Calculations on Mg2PtO4 (Cm, #8) with r2SCAN yield a ρ_calc of 6.58 g/cc, an energy above the convex hull of competing phases of 37 meV atom⁻¹ and an E_coh per atom of 4.89 eV per atom. With r2SCAN, we obtain for LaIrIn4 (Pmma, #51) a number of 5s electrons per indium atom in filled states of 1.0, an occupied In 5s band centre relative to EF of -6.35 eV, a number of 5p electrons per indium atom in filled states of 2.0 and an occupied In 5p band centre relative to EF of -3.72 eV. Calculations on Sc5CoAu2 (Pbam) with r2SCAN yield an average interband dielectric loss factor ε″ over the 800–2500 nm band of 34. Calculations on RbMnO2 (P-1, #2) with PBEsol+SOC (remark: not the ground state) yield a highest spin moment of any atom of 3.531 μ_B and a maximum absolute site-resolved orbital moment m_orb of 0.005 μ_B. Calculations on ZnCoRhO4 (Imma) with r2SCAN+U shifted to the HSE06 gap yield a refractive index for 589 nm light polarised parallel to the a-axis of 2.51, a refractive index for 589 nm light polarised parallel to the b-axis of 2.55 and a refractive index n in the crystallographic c direction at λ = 589 nm of 2.55. Calculations on the Cu2PSe4 (101) surface (I-42m, #121) (slab thickness = 4.8 Å) with LDA (remark: doubtful: it includes the strain energy of another functional's geometry) yield a surface energy per unit area of 0.37 J/m2. Calculations on 10H-SiC (P3m1, #156) with r2SCAN shifted to the HSE06 gap yield a threshold energy for direct absorption of 1 per micrometer of 4.66 eV, a theoretical onset energy in excess of the band gap Eg of 1.76 eV, a threshold energy for direct absorption of 10 per micrometer of 5.38 eV, a coefficient of direct absorption for 589 nm light of 0.00 per μm and an ideal solar cell efficiency η (thickness L = 0.5 μm, direct absorption) of 0.0 %. With r2SCAN+U, we obtain for CoCrF6 (P-1, #2) (at 300 kelvin) a lattice thermal conductivity along the a axis of 8.1 W/m-K, a κL along b of 8.6 W/m-K and a lattice thermal conductivity along the c axis of 12 W/m-K. With r2SCAN, we obtain for Y3Co2Al5 (P4/mbm, #127) (remark: The state that began with all its spins parallel has moments of quite other sizes, and lies 12 meV per spin above this order in r2SCAN, which is far less than in the model. So its spins don't follow the model, and none of these values can be relied on) a Néel temperature TN of 108 K, a T_ord (mean field) of 136 K and a magnon bandwidth of 242 meV. With r2SCAN, we obtain for BaLaSi2 (Cmcm) a mean energy for a set of vacant lattice sites of 1.62 eV. With r2SCAN+U+rVV10, we obtain for Tl2MnBr4Cl (P4/mmm) a magnitude of ms(Mn) with SOC of 4.02 μ_B and a total ms (with SOC) of 4.01 μB per formula unit. Calculations on PH4Br (P4/nmm) (+3% shear strain between [100] and [001]) with r2SCAN+D3(BJ) yield a softest optical mode frequency at q = 0 (negative if unstable) of 62.17 cm⁻¹. With r2SCAN, we obtain for YPd2Sn2 (I4/mmm, #139) (same cell size and shape as YPd2Ge2) a R at 589 nm of 54.23 %, a refractive index at a wavelength of 589 nm of 1.688, an extinction coefficient at 589 nm of 2.744, a refractive index at a wavelength of 193 nm of 1.569 and an extinction coefficient at 193 nm of 1.901. Calculations on a Cl–Y defect pair (ClO–YAl) in sapphire (Al2O3) with HSE06 (remark: the host may rearrange around Cl_O–Y_Al(-1)) yield a total magnetic moment in charge state -1 of 0 μ_B. Calculations on ScSe (P63/mmc, #194) with G₀W₀@r2SCAN yield a hot-electron lifetime at 2 eV (G0W0) of 1.8 fs, a hot-electron inelastic mean free path at 2 eV calculated with G0W0 of 0.4 nm and a hot-electron inelastic mean free path at 5 eV calculated with G0W0 of 0.5 nm. Calculations on HgH2S (C2/m) with r2SCAN+rVV10 yield a hull distance of 73 meV atom⁻¹, an E_coh per atom of 2.18 eV per atom, a ρ_calc of 5.28 g/cc and a ΔHf (incl. SOC) of -0.043 eV per atom.